First-principles data

Task: estimate the HSE06 + SOC result for Sb2Te3 (space group P-3m1, No. 164).
Answer: Seebeck coefficient S (undoped, DOS scattering, 600 K) 49 μV/K

Q: What does HSE06 + SOC give for CrGa4 (space group Im-3m, No. 229)?
A: The Seebeck coefficient S (undoped, DOS scattering, 300 K) is -20 μV/K, the Seebeck coefficient S (undoped, DOS scattering, 600 K) is -44 μV/K and the Seebeck coefficient S (undoped, DOS scattering, 900 K) is -55 μV/K.

Task: estimate the r2SCAN + SOC result for ordered Mg0.5Cd0.5Te0.5Se0.5 (space group R3m, No. 160).
Answer: Seebeck coefficient S (undoped, DOS scattering, 900 K) -709 μV/K

Task: estimate the r2SCAN + SOC result for PtIn6Ga2O8 (space group Fm-3m, No. 225) (remark: The undoped crystal's own electrons and holes change the coefficient by 10 μV/K or more up to 10¹⁸ per cm³ at 600 K and up to 10¹⁹ at 900 K, and the second set's often at heavier doping and lower temperature too. Those values, of which some even have their sign reversed, hang on the gap, and on giving electrons and holes the same relaxation time. r2SCAN usually makes a gap too narrow. HSE06 gives these bands a gap of 1.47 eV; The holes are so heavy that they may hop rather than move in bands, which the calculation assumes).
Answer: Seebeck coefficient S (undoped, DOS scattering, 600 K) -605 μV/K and Seebeck coefficient S (undoped, DOS scattering, 900 K) -373 μV/K

Task: estimate the r2SCAN + SOC result for Mg2Si2AsP3 (space group C2).
Answer: Seebeck coefficient S (undoped, DOS scattering, 900 K) -823 μV/K

Q: What does HSE06 + SOC give for ThReB4 (space group Cmmm, No. 65)?
A: The Seebeck coefficient S (undoped, DOS scattering, 300 K) is -9 μV/K, the Seebeck coefficient S (undoped, DOS scattering, 600 K) is -15 μV/K and the Seebeck coefficient S (undoped, DOS scattering, 900 K) is -20 μV/K.

Q: What does HSE06 + SOC give for Al2SiSe (space group I-42d)?
A: The Seebeck coefficient S (undoped, DOS scattering, 900 K) is -899 μV/K.

Task: estimate the HSE06 + SOC result for Li2IrGa (space group F-43m, No. 216).
Answer: Seebeck coefficient S (undoped, DOS scattering, 300 K) -3 μV/K, Seebeck coefficient S (undoped, DOS scattering, 600 K) -8 μV/K and Seebeck coefficient S (undoped, DOS scattering, 900 K) -11 μV/K

Task: estimate the r2SCAN + SOC result for 1T-HfS2 (remark: The undoped crystal's own electrons and holes change the coefficient by 10 μV/K or more up to 10¹⁸ per cm³ at 900 K, and the second set's often at heavier doping and lower temperature too. Those values hang on the gap, and on giving electrons and holes the same relaxation time. r2SCAN usually makes a gap too narrow. HSE06 gives these bands a gap of 1.84 eV).
Answer: Seebeck coefficient S (undoped, DOS scattering, 600 K) 174 μV/K and Seebeck coefficient S (undoped, DOS scattering, 900 K) 154 μV/K

Task: estimate the HSE06 + SOC result for FeB-type HfSi (space group Pnma, No. 62).
Answer: Seebeck coefficient S (undoped, DOS scattering, 300 K) -13 μV/K, Seebeck coefficient S (undoped, DOS scattering, 600 K) -20 μV/K and Seebeck coefficient S (undoped, DOS scattering, 900 K) -23 μV/K

Q: What does HSE06 + SOC give for SrCuNb2O6F (space group I-4m2, No. 119)?
A: The Seebeck coefficient S (undoped, DOS scattering, 900 K) is -766 μV/K.

Q: What does HSE06 + SOC give for CdP4 (space group P21/c, No. 14)?
A: The Seebeck coefficient S (undoped, DOS scattering, 600 K) is 694 μV/K and the Seebeck coefficient S (undoped, DOS scattering, 900 K) is 429 μV/K.